{"formula": "Ca5Sr2Ba", "sg": "Pbam", "xc": "DFT (r2SCAN)", "NN Ca–Ca separation [Å]": 3.96, "first-neighbor distance r(Sr–Ca) [Å]": 3.98, "first-neighbor distance r(Ba–Ca) [Å]": 4.02}
{"formula": "HfRb2CsBr8", "sg": "P2/m", "xc": "r2SCAN+rVV10", "first-neighbor distance r(Hf–Br) [Å]": 2.60, "NN Br–Br separation [Å]": 2.94, "first-neighbor distance r(Rb–Br) [Å]": 3.31, "first-neighbor distance r(Cs–Br) [Å]": 3.85}
{"formula": "GaLaBaO4", "sg": "P212121", "xc": "DFT (r2SCAN)", "first-neighbor distance r(Ga–O) [Å]": 1.84, "first-neighbor distance r(La–O) [Å]": 2.36, "first-neighbor distance r(Ba–O) [Å]": 2.56}
{"formula": "La6Sb4O12Se3", "sg": "Fd-3m", "xc": "DFT (r2SCAN)", "first-neighbor distance r(Sb–O) [Å]": 2.02, "first-neighbor distance r(La–O) [Å]": 2.40, "first-neighbor distance r(La–Se) [Å]": 3.09, "first-neighbor distance r(Sb–Se) [Å]": 3.41}
{"formula": "CaAg2InF8", "sg": "P2/m", "xc": "DFT (r2SCAN)", "first-neighbor distance r(In–F) [Å]": 2.13, "first-neighbor distance r(Ag–F) [Å]": 2.20, "first-neighbor distance r(Ca–F) [Å]": 2.34}
{"formula": "NpGaIn2Br6", "sg": "R3", "xc": "r2SCAN+rVV10", "first-neighbor distance r(Np–Br) [Å]": 2.88, "first-neighbor distance r(Ga–Br) [Å]": 3.06, "first-neighbor distance r(In–Br) [Å]": 3.22}
{"formula": "SnBa2Sb2", "sg": "Cmc21", "xc": "r2SCAN+rVV10", "first-neighbor distance r(Sn–Sb) [Å]": 2.85, "first-neighbor distance r(Ba–Sb) [Å]": 3.46}
{"formula": "Ga5Ag6", "sg": "C2/m", "xc": "DFT (r2SCAN)", "first-neighbor distance r(Ag–Ga) [Å]": 2.65, "NN Ga–Ga separation [Å]": 2.67}
{"formula": "C10H20N6NiO8S2", "sg": "P-1", "xc": "r2SCAN+rVV10", "first-neighbor distance r(Ni–N) [Å]": 1.90}
{"formula": "Ag2Mg10Ba", "sg": "Fmmm", "xc": "DFT (r2SCAN)", "NN Ag–Ag separation [Å]": 2.88, "first-neighbor distance r(Mg–Ag) [Å]": 2.88, "NN Mg–Mg separation [Å]": 2.88, "first-neighbor distance r(Ba–Mg) [Å]": 3.66}
{"formula": "Sr2H2IBr", "sg": "P4mm", "xc": "r2SCAN+rVV10", "first-neighbor distance r(Sr–H) [Å]": 2.47, "first-neighbor distance r(Sr–Br) [Å]": 3.19, "first-neighbor distance r(Sr–I) [Å]": 3.39}
{"formula": "C12H10Na2O6P2", "sg": "C2/c", "xc": "r2SCAN+rVV10", "first-neighbor distance r(H–O) [Å]": 1.01, "first-neighbor distance r(H–C) [Å]": 1.08, "NN C–C separation [Å]": 1.39, "first-neighbor distance r(P–O) [Å]": 1.51, "first-neighbor distance r(Na–O) [Å]": 2.26}
{"formula": "Zn3PdSr4", "sg": "Pmm2", "xc": "DFT (r2SCAN)", "first-neighbor distance r(Pd–Zn) [Å]": 2.60, "NN Zn–Zn separation [Å]": 2.63, "first-neighbor distance r(Sr–Pd) [Å]": 3.18, "first-neighbor distance r(Sr–Zn) [Å]": 3.22}
{"formula": "In5AgCa2", "sg": "Cmcm", "xc": "DFT (r2SCAN)", "first-neighbor distance r(Ag–In) [Å]": 2.69, "NN In–In separation [Å]": 2.92, "first-neighbor distance r(Ca–In) [Å]": 3.29}
{"formula": "Ni2Zr2Sc3", "sg": "C2/m", "xc": "DFT (r2SCAN)", "first-neighbor distance r(Zr–Ni) [Å]": 2.62, "first-neighbor distance r(Sc–Ni) [Å]": 2.63}
{"formula": "Ti5Si2P2", "sg": "Cmce", "xc": "DFT (r2SCAN)", "NN Si–Si separation [Å]": 2.39, "first-neighbor distance r(Ti–P) [Å]": 2.51}